Q: What does Boltzmann equation in PET-MAD, on a structure that the potential relaxed and DFT didn't give for CdAg2GeS4 [I-42m] (temperature: 300)?
A: The fractional contribution of the wave-like channel to κph at T = 300 K from the BTE using a machine-learning potential (MLP) is 24.65 %, the proportion of heat-carrying phonon scattering due to 4-phonon interactions at 300 K (Peierls-Boltzmann equation, machine-learning force field) is 35.3 %, the mean free path above which phonons carry half of the heat at 300 K (Boltzmann transport, machine-learned potential) is 5.2 nm, the κph(300 K) along a from Boltzmann transport with a machine-learned force field is 0.64 W/(m K), the b-axis lattice thermal conductivity at 300 K (machine-learned interatomic potential, phonon BTE) is 0.64 W/(m K) and the lattice thermal conductivity along the c axis at 300 K (BTE, MLIP) is 0.47 W/(m K).

Q: What does r2SCAN meta-GGA give for Pd2LaSr [P21/m]?
A: The imaginary part of the interband dielectric function at 3 eV is 12 and the imaginary part of the interband dielectric function at 5 eV is 5.3.

Task: estimate the HSE06 + spin-orbit coupling result for p-type transport in Ir2ZnSe4 [Fd-3m].
Answer: Seebeck coefficient (1e+18 cm⁻³ doping, 900 K) 791 μV K⁻¹, Seebeck coefficient (1e+19 cm⁻³ doping, 900 K) 596 μV K⁻¹, Seebeck coefficient (1e+20 cm⁻³ doping, 900 K) 398 μV K⁻¹ and Seebeck coefficient (1e+21 cm⁻³ doping, 900 K) 198 μV K⁻¹

Task: estimate the GGA-PBEsol result for Ga2Ru2LuB [P4/mmm].
Answer: minimum optical phonon frequency ω_min at the Γ point (imaginary modes negative) 34.47 cm^-1, ab-plane electron-phonon resistivity at 300 K 30.34 μΩ cm, ρph(300 K) along c 31.50 μΩ cm, total EPC strength λ 0.321 and electronic mean free path at T = 300 K 7.730 nm

Task: estimate the GGA-PBEsol result for NiCo3 [P-6m2] (P = 4 GPa) (remark: doubtful: differences from other cells or methods may come from unequal k-meshes, smearings or other settings).
Answer: magnetocrystalline anisotropy K per atom (K > 0 for an easy axis) 0.009 meV atom⁻¹ and MAE density (easy axis if positive) 0.134 MJ/m³

Q: What does mTASK give for ZnC2N2S2 [C2/c]?
A: The calculated min. direct gap is 3.562 eV.

Q: What does r2SCAN meta-GGA give for Ga2Ta3N [P4132]?
A: The bulk modulus B is 228 GPa.

Task: estimate the r2SCAN meta-GGA result for Ta3O7F [Cmmm].
Answer: Ta–O nearest-neighbor distance 1.92 angstrom and Ta–F nearest-neighbor distance 2.12 angstrom

Task: estimate the r2SCAN+rVV10 result for Mg4KSb3 [P4/mmm].
Answer: electron DOS mass mde 0.42 m₀, effective density of states at the conduction band edge at 300 K 6.9e+18 cm⁻³, gap to the next-higher conduction band 0.88 eV, effective hole mass 0.55 m₀, m*_DOS,h 1.4 m₀ and Nv at 300 K 4.2e+19 cm⁻³

Q: What does r2SCAN with HSE06 band edges give for a Hf atom occupying an Y lattice site (Hf_{Y}) in yttrium fluoride (YF3) [P-3c1] (growth conditions most conducive to defect formation) (remark: further charges may be stable)?
A: The E_form at the VBM (q = +1) is -6.16 eV, the E_form at the VBM (q = 0) is 1.97 eV, the E_form at the VBM (q = -1) is 10.59 eV, the E_form at the VBM (q = -2) is 19.13 eV and the E_form at the VBM (q = -3) is 28.03 eV.

Task: estimate the r2SCAN meta-GGA result for SnLa2O5 [Pnma].
Answer: one-dimensional rms displacement of La atoms at 298 K 0.097 angstrom, one-dimensional rms displacement of Sn atoms at 298 K 0.067 angstrom and one-dimensional rms displacement of O atoms at 298 K 0.103 angstrom

Task: estimate the AK13 result for MgBaB2O5 [C2] (under biaxial strain of -0.5% in the (100) plane).
Answer: calculated E_gap 6.95 eV

Q: What does r2SCAN+rVV10 give for CuInCrTe3 [P21/m]?
A: The Fermi-level density of states g(EF) in the presence of SOC is 0.31 per eV per atom.

Task: estimate the r2SCAN with HSE06 band edges result for interstitial H in Bi2(SeO3)3 [P21/c].
Answer: zero-phonon transition energy for hole capture by the q = -1 defect 2.57 eV, Franck–Condon shift for hole capture at charge -1 1.13 eV, mean phonon energy Eph for capture of a hole by the -1 charge state 90 meV, classical activation barrier to radiationless hole capture at a centre of charge -1 0.46 eV, free-to-bound emission peak (radiative hole capture, initial q = -1) 1.44 eV and emission FWHM at 300 K for hole capture in charge state -1 0.77 eV

Task: estimate the r2SCAN shifted to the HSE06 gap result for CeCN2Cl [P21/m].
Answer: 589 nm refractive index for polarization 20° off the c-axis 1.83, n(589 nm, E nearly ⊥ ac) 1.85 and refractive index at 589 nm in a direction 9° from the a axis 2.21

Q: What does r2SCAN+U give for cobalt pyroarsenate (Co2As2O7) [Cm]?
A: The principal component of the electric field gradient at the cobalt site is 8.80 ×10²¹ V/m², the asymmetry parameter of the electric field gradient at Co is 0.44, the modulus of the cobalt nuclear quadrupole coupling e²Qq/h is 89.4 MHz and the highest ν_NQR(Co) is 18.8 MHz.